orthorhombic AuRh<sub>5</sub>Y<sub>6</sub> (space group Cmmm, no. 65) by DFT (r2SCAN) → energy above hull (E<sub>hull</sub>) 20 meV atom⁻¹, cohesive energy E<sub>c</sub> 5.48 eV per atom, Fermi-level density of states 0.53 per eV per atom, γ<sub>band</sub> 14.9 mJ/(mol K²), calculated density 8.42 g cm⁻³, E<sub>form</sub> (SOC) -0.869 eV per atom
orthorhombic CrBeCsTe<sub>3</sub> (space group Cmcm, no. 63) by r2SCAN+rVV10 → energy above hull (E<sub>hull</sub>) 15 meV atom⁻¹, cohesive energy E<sub>c</sub> 3.35 eV per atom, Fermi-level density of states 0.13 per eV per atom, γ<sub>band</sub> 1.92 mJ/(mol K²), calculated density 5.28 g cm⁻³, E<sub>form</sub> (SOC) -0.688 eV per atom
cubic ZnZrMgSc (space group F-43m, no. 216) by DFT (r2SCAN) → energy above hull (E<sub>hull</sub>) 103 meV atom⁻¹, cohesive energy E<sub>c</sub> 3.34 eV per atom, Fermi-level density of states 0.57 per eV per atom, γ<sub>band</sub> 5.40 mJ/(mol K²), calculated density 4.67 g cm⁻³
orthorhombic Al<sub>4</sub>Co<sub>6</sub>WTi (space group Pmmm, no. 47) by PBEsol+DMFT → coefficient of the T-linear term in the electronic heat capacity 51.28 mJ/(mol K²)